Simulation summary

crystal	space group	case	theory	isomer shift δ at the Os site referred to the iridium-189 source [mm/s]
Sr2LaOsO6	P21/c	189Os Mössbauer spectrum	r²SCAN	-0.09